Calculated properties

At the r²SCAN+rVV10 level, TbH₂Br [R3̄m] (at 300 K) shows a phononic part of the thermal conductivity of 8.9 W/m-K, an isotope-pure lattice thermal conductivity (LTC) of 9.0 W/m-K, a lattice thermal conductivity including grain-boundary scattering (100 nm grains) of 6.1 W/m-K, a lattice component of thermal diffusivity of 5.6 mm²/s, a C_V of 1.58 MJ/(m³ K) and an anharmonic phonon line width in % of frequency (heat-capacity-weighted average) of 1.4. At the r2SCAN level, Na4Cd3PaO8 [R-3m] shows a net spin magnetic moment including spin–orbit interaction of 0.97 μB per formula unit. At the HISS level, PdPt5Cu4 [P2/m] shows a cell volume per atom of 13.9 Å3/atom. At the optB88-vdW level, Y₄GeBi₂Te [P2/m] shows a D(E) averaged from about 0.4 eV below to about 0.4 eV above E_F of 0.229 states/eV per atom. At the r2SCAN level, RhNb₆Ti₂ [C2/m] shows a computed E_g of 0.00 eV. According to r2SCAN, La3Y2Au3 [Immm] has a product of resistivity and electron mean free path along the least favourable axis of 36.9 ×10⁻¹⁶ Ω m². At the r2SCAN level, ordered Cd₀.₈Zn₀.₂S [I4̄m2] shows a cell volume per atom of 24.2 Å3/atom. At the r2SCAN level, Pt₃PdCa₂Ge₄ [P4̄m2] shows a n(Ge 4p) per atom summed over filled states of 3.0 and a normalized first moment of the occupied Ge 4p projected density of states about E_F of -3.77 eV. At the r2SCAN level, Ga₂Ta₃TiC₂ [P3m1] shows an unscreened plasma frequency of 4.00 eV, an rms band velocity at the Fermi level of 4.89 ×10⁵ m/s, an interconnect figure of merit ρλ of 16.3 ×10⁻¹⁶ Ω m², a smallest intraband plasma frequency of 2.75 eV, an ω_p,max of 4.50 eV and a ρ_0λ along the best axis of 13.4 ×10⁻¹⁶ Ω m². According to r2SCAN, orthorhombic GaScSr₂O₅ (remark: without LO-TO splitting) has a highest phonon wavenumber at q = 0 (without LO–TO splitting) of 738 cm^-1. According to r2SCAN, orthorhombic IrSi has a modulus of rigidity (G) of 96 GPa and a modulus of elasticity in tension of 252 GPa. At the r²SCAN+rVV10 level, Ti2SnO5 [Pbca] shows a heat of formation of -2.88 eV/atom.